DFT results

When Pd₂AuIn (P4/mmm) is calculated with WC, the volume is 16.5 Å³/atom.

We ran r²SCAN+SOC on electron carriers in BaBOF₃ (P2₁/c) and found that its Seebeck coefficient at 300 K (doping 1e+18 per cm³) is -414 μV/K, its Seebeck coefficient at 300 K (doping 1e+19 per cm³) is -223 μV/K, its Seebeck coefficient at 300 K (doping 1e+20 per cm³) is -79 μV/K and its Seebeck coefficient at 300 K (doping 1e+21 per cm³) is -51 μV/K.

When Zn₂Cd₃SSe₄ (Imm2) (+1.5% biaxial strain in the (001) plane) is calculated with HSE, the lattice constant a is 4.231 Å, the lattice constant b is 21.27 Å, the lattice constant c is 5.798 Å, the density is 5.193 g/cm³, the mean distance to the nearest neighbour is 2.508 Å and the shortest distance from Zn to its first shell of neighbours is 2.477 Å.

When As on C's site next to N on C's site in C (Fd-3m) is calculated with HSE, the transition level above valence band (+2/+1) is 2.31 eV, the transition level below conduction band (+2/+1) is 2.99 eV, the transition level above valence band (+1/0) is 2.94 eV and the transition level below conduction band (+1/0) is 2.37 eV.

We ran HSE on AgHgSBr (Pmma) and found that its calculated least direct gap is 2.69 eV, its calculated band gap with spin-orbit coupling is 2.37 eV and its calculated least direct gap with spin-orbit coupling is 2.65 eV.

We ran r²SCAN on Y₂TiCo₂ (Immm) and found that its energy of formation is -0.08 eV/atom.

We ran r²SCAN on a nearest-neighbor Hᵢ–Si(As) pair in GaAs and found that its binding energy (positive if they attract) (Si_As(-1) + H_i(+1) → Si_As–H_i(0)) is 0.89 eV.

We ran HSE06+SOC on gallium arsenide/Al₀.₈₇₅Ga₀.₁₂₅As₀.₉₃₇₅P₀.₀₆₂₅ (substrate: GaAs(001)) and found that its electron barrier from the first layer into the second is 0.132 eV, its hole barrier from the first layer into the second is 0.546 eV, its calculated first layer's gap is 1.304 eV and its calculated second layer's gap is 1.982 eV.

We ran HSE on ZnPtAg₃ (Cm) (remark: doubtful: it includes the strain energy of another functional's geometry) and found that its energy of formation is -0.10 eV/atom.

When Sr₃Ge₂B₆O₁₆ (P1̄) is calculated with r²SCAN shifted to the HSE06 gap, the onset of direct absorption at 1 per μm is 7.17 eV, the calculated onset above band gap is 0.56 eV, the onset of direct absorption at 10 per μm is 7.75 eV, the direct absorption at 589 nm is 0.00 per μm and the efficiency of an ideal solar cell 0.5 μm thick by direct absorption is 0.0 %.

When K6YbBr8 (Fm-3m) is calculated with r²SCAN+rVV10, the electron density of states mass is 0.39 m_e, the effective density of conduction states at 300 K is 6.1e+18 per cm³, the distance to the next conduction band is 1.05 eV and the distance to the next valence band is 0.00 eV.

We ran r²SCAN+rVV10 on half-Heusler HfIrSb (F-43m) and found that its energy of formation is -1.04 eV/atom.

When Mg₃BN₃ (P4/mmm) is calculated with GGA-PBEsol, the bulk modulus is 120 GPa.

We ran r²SCAN on Mn₃Pd₆Zn (P1̄) and found that its states at the Fermi level per eV per atom of its element (Mn 3d) is 0.20, its states at the Fermi level per eV per atom of its element (Pd 4d) is 0.19 and its states at the Fermi level per eV per atom of its element (Zn 3d) is 0.006.

When aluminum(110) with a rhodium monotelluride (101̄0) overlayer is calculated with r²SCAN+rVV10, the work of separation is 1.61 J/m², the shortest distance across is 2.46 Å and the contact potential is 0.59 eV.

When BaAg₂GeSSe₃ (P1) (+1% uniaxial strain along [100]) is calculated with HSE, the calculated smallest direct gap is 1.423 eV, the energy relative to the unstrained cell is 0.338 meV/atom and the uniaxial stress, positive in tension is 0.412 GPa.

When La₄As₂Cl₃ (P3̄m1) is calculated with r²SCAN+rVV10, the colour CIELAB (L*) is 43, the colour CIELAB (a*) is -6, the colour CIELAB (b*) is -15 and the colour CIELAB (C*) is 17.

When As substituting for Ge in Mn2Ge (P63/mmc) (25% As) is calculated with GGA-PBEsol, the density of states within about 0.4 eV of the Fermi level is 0.967 states/eV per atom, the spin polarisation near the Fermi level is -13.15 %, the net spin moment of the cell is 14.75 μB and the largest spin moment on one atom is 1.951 μB.

When P(S) in RbNaS (P4/nmm) is calculated with HSE, the transition level above valence band (+2/+1) is 0.32 eV, the transition level below conduction band (+2/+1) is 3.14 eV, the transition level above valence band (+1/0) is 0.61 eV, the transition level below conduction band (+1/0) is 2.85 eV, the transition level above valence band (0/-1) is 2.02 eV and the transition level below conduction band (0/-1) is 1.45 eV.

When MgCoNiIn (F-43m) is calculated with r²SCAN, the volume is 14.6 Å³/atom.

When InAl₂P₃ (Pmn2₁) is calculated with GFN1-xTB (tight binding), the volume is 23.0 Å³/atom.

When p-type transport in Pb₂B₂O₅ (P1) is calculated with r²SCAN+SOC (remark: The holes are so heavy that they may hop rather than move in bands, which the calculation assumes), the Seebeck coefficient at 600 K (doping 1e+18 per cm³) is 732 μV/K, the Seebeck coefficient at 600 K (doping 1e+19 per cm³) is 534 μV/K, the Seebeck coefficient at 600 K (doping 1e+20 per cm³) is 335 μV/K and the Seebeck coefficient at 600 K (doping 1e+21 per cm³) is 132 μV/K.

We ran HSE on ScRuNiZn (Pmmm) and found that its density of states within about 0.2 eV of the Fermi level is 0.310 states/eV per atom and its mean Fermi velocity is 6.399 10⁵ m/s.

When Ba₃Sr₆Mg (P2₁/m) is calculated with r²SCAN, the volume is 57.1 Å³/atom.